Q: What does r²SCAN with HSE06 band edges give for a Sn vacancy (V_Sn) in ordered CdSn0.5Ge0.5P2 (space group I-4, No. 82) (defect formation energy minimized over growth conditions) (remark: further charges may be stable)?
A: The defect formation energy of the -4 charge state for EF at the valence band edge is 8.22 eV.

Task: estimate the Boltzmann equation in r²SCAN+rVV10 result for Ga4GeBi2Te (space group I-42m).
Answer: relative coherence contribution to the lattice thermal conductivity at 300 K (BTE, r2SCAN) 0.73 % and mean relative phonon linewidth at 300 K (BTE, r2SCAN) 1.01 %

Q: What does r²SCAN give for Zr3RhSe (space group Cmcm, No. 63)?
A: The enthalpy of formation is -0.9 eV per atom.

Q: What does r²SCAN+U give for NaBaVF6 (space group P312, No. 149)?
A: The electron effective mass along c is 39 m0.

Q: What does r²SCAN+rVV10 give for C18H16Cl2N2O10 (space group P-1, No. 2)?
A: The E above hull is 385 meV per atom, the cohesive energy of the solid is 4.84 eV per atom and the calculated density is 1.72 g/cc.

Q: What does vdW-DF3-opt2 give for NbN (space group Fm-3m)?
A: The enthalpy of formation is -1.2 eV per atom.
When NbN (hexagonal) is measured, the formation enthalpy is -56.8 kcal/mol.

Task: estimate the r²SCAN result for the 121Sb Mössbauer parameters of Hf6PdSb2 (space group P-62m, No. 189).
Answer: δ(Sb) relative to InSb 2.38 mm/s, nuclear quadrupole coupling constant of antimony 0.32 mm/s, Vzz(Sb) -0.73 ×10²¹ V/m² and asymmetry parameter η of the Sb EFG tensor 0.00

Q: What does r²SCAN with HSE06 band edges give for the HfN/α-Ga2O3(0001) interface (remark: this method failed its lab check)?
A: The ΦBn is 0.13 eV and the ΦBp is 4.49 eV.

Task: estimate the r²SCAN result for Mg5GaSn (space group P4/mmm, No. 123).
Answer: total magnetic moment per atom 0.0 μB per atom

Task: estimate the r²SCAN+rVV10 result for 78.6Al2O3–21.4TiO2 glass (mol%) (remark: a learned potential made the glass).
Answer: mass density (ρ) 3.30 g/cc

Task: estimate the r²SCAN with HSE06 band edges result for Pr on In's site in corundum-type In2O3 (space group R-3c).
Answer: ZPL energy for electron capture by the +1 charge state 2.22 eV, reorganisation energy λ for electron capture by a centre of charge +1 0.82 eV, mean energy of the phonons coupled to electron capture by a center of charge +1 54 meV, HR factor S, lower limit (e⁻ capture, charge state +1) 15.0, classical energy barrier to non-radiative electron capture by the defect in charge state +1 0.60 eV and PL peak position for radiative electron capture by the +1 charge state 1.40 eV

Q: What does r²SCAN+rVV10 give for LaScO3(001) with an Au(001) overlayer (remark: this method failed a lab check: a work of adhesion's change between two substrates)?
A: The ideal work of separation is 0.960 J m⁻², the min(W_sep, 2γ_metal) is 0.963 J m⁻² and the equilibrium contact angle is 108 degrees.

Task: estimate the GGA-PBEsol result for Zn4SSe2Te (space group Pmm2) (at 4 GPa) (remark: doubtful: the k-mesh, or the interpolation on it, may be too coarse).
Answer: low-frequency dielectric constant 10

Q: What does r²SCAN give for Sc4AuIn3 (space group P4/mmm, No. 123)?
A: The volume scaling exponent of the magnetic moment is 0.50 and the B is 77.9 GPa.

Q: What does r²SCAN give for Mn2Pd8In (space group C2/m, No. 12)?
A: The Vzz(Mn) is -1.17 ×10²¹ V/m², the asymmetry parameter η of the Mn EFG tensor is 0.11, the abs(CQ) for Mn is 9.35 MHz, the highest-frequency Mn NQR line is 2.80 MHz, the Vzz(In) is -3.23 ×10²¹ V/m² and the asymmetry parameter η of the In EFG tensor is 0.62.

Task: estimate the r²SCAN result for Co3Ni13 (space group Amm2, No. 38).
Answer: volume scaling exponent of the magnetic moment 0.66 and B 219 GPa

Q: What does r²SCAN with HSE06 band edges give for C on O's site in rock-salt BaO (space group Fm-3m) (remark: further charges may be stable)?
A: The charge-state transition level (+4/0) referenced to the VBM is 2.06 eV, the charge-state transition level (+4/0) under the CBM is 1.26 eV, the charge-state transition level (0/-1) referenced to the VBM is 2.77 eV and the charge-state transition level (0/-1) under the CBM is 0.56 eV.

Task: estimate the r²SCAN result for Si3As4 (space group Fd-3m).
Answer: lattice constant a 10.35 angstrom, calculated density 4.600 g/cc, average nearest-neighbour interatomic distance 2.436 angstrom and mean nearest-neighbour (NN) distance of silicon for a coordination number of 4 2.466 angstrom

Q: What does HSE06 + spin-orbit coupling give for the interface of InGaAs (In content 50%) with Al0.875Ga0.125As0.375Sb0.625 (substrate: InP(001))?
A: The conduction-band edge of the second layer above that of the first layer is 0.906 eV, the valence-band edge of the first layer above that of the second layer is -0.151 eV, the theoretical energy gap of the first layer is 0.652 eV and the theoretical energy gap of the second layer is 1.407 eV.

Task: estimate the r²SCAN result for Sr3La(CN2)2F5 (space group Cm).
Answer: phonon cutoff frequency 2129 1/cm, zone-center wavenumber νLO of the highest longitudinal mode 2127 1/cm, phonon band centre 382 1/cm, ΘD from the first moment of the phonon DOS 732 K, largest phonon band gap 720 1/cm and ZPVE 71.0 meV per atom

Task: estimate the r²SCAN result for Ta2Co12P7 (space group P-6, No. 174).
Answer: plasma frequency ωp 1.05 eV, root-mean-square Fermi velocity 1.10 ×10⁵ m/s, resistivity–mean free path product (ρλ) 59.1 ×10⁻¹⁶ Ω m², min. plasma freq. 1.02 eV, largest principal value of ωp 1.11 eV and product of bulk resistivity and mean free path (ρ0λ) along the optimal axis 45.3 ×10⁻¹⁶ Ω m²

Q: What does r²SCAN+rVV10 give for C11H10N2O2 (space group P2_1, No. 4)?
A: The energy separation between the two highest valence bands is 0.00 eV.

Task: estimate the r²SCAN result for Y3Pt4 (space group R-3).
Answer: mean atomic volume 20 Å^3/atom

Task: estimate the MACE-MPA-0 (machine-learned potential) result for ordered Mg0.25Cd0.75Se0.25Te0.75 (space group Pm, No. 6) (using the MgCd3STe3 cell parameters).
Answer: lowest ω_opt(Γ) (< 0 if imaginary) 23.61 1/cm

Task: estimate the r²SCAN+rVV10 result for C40H26Br2 (space group C2, No. 5).
Answer: Vzz(Br) 73.6 ×10²¹ V/m², asymmetry parameter η of the Br EFG tensor 0.09, abs(CQ) for Br 549 MHz and highest-frequency Br NQR line 275 MHz

Q: What does r²SCAN give for Ba2Cu4InGe3 (space group P-4m2)?
A: The interband ε2 at 0.5 eV is 54, the interband ε2 at 0.75 eV is 32, the interband ε2 at 1 eV is 24, the interband ε2 at 1.25 eV is 22, the interband ε2 at 1.5 eV is 17 and the interband ε2 at 2 eV is 11.

Task: estimate the r²SCAN result for La in place of Co at the interface of CoSi2(001) on Si0.5Ge0.5(001) (0.81×10¹⁴ per cm²) (remark: another sort of site lies lower; the contact is strongly strained; an idealized interface; this method failed its lab check).
Answer: segregation energy E_seg from the CoSi2 interior -1.34 eV

Q: What does SCAN+rVV10 give for C substituting for N (site 2 of 7) in YSc5AlN7 (space group Cm) (1 in 14)?
A: The total magnetic moment per cell is 1 μ_B and the largest on-site spin moment is 0.301 μ_B.

Task: estimate the r²SCAN result for K8MnGa4Al3O16(OH)4 (space group P1).
Answer: E_compound − E_competing phases 32 meV per atom

Q: What does HSE give for the (110) surface of Zr4NiZn3 (space group P4/mmm) (4.6 Å film)?
A: The electronic density of states near the Fermi level (within about 0.2 eV) is 0.632 states/eV per atom.

Task: estimate the r²SCAN with HSE06 band edges result for a Mg atom occupying a Be lattice site (Mg_Be) in wurtzite beryllium telluride (space group P6_3mc, No. 186) (defect formation energy minimized over growth conditions).
Answer: E_form (EF at midgap) 0.64 eV

Q: What does r²SCAN shifted to the HSE06 gap give for EuAlH5 (space group P2_12_12_1, No. 19)?
A: The RI at 589 nm (along a) is 2.50, the real part of the refractive index for E ∥ b at 589 nm is 2.47 and the real part of the refractive index for E ∥ c at 589 nm is 2.42.